Calculated properties

Formula & Space group & Functional & Polarization extinction ratio (PER) of the wire grid at 248 nm [dB] & Pass-axis transmittance of the wire grid at 248 nm [%] \\
\hline
Gd$_{5}$Ni$_{2}$Sb & I4/mcm & Meep, on r2SCAN+rVV10 & 24.5 & 45 \\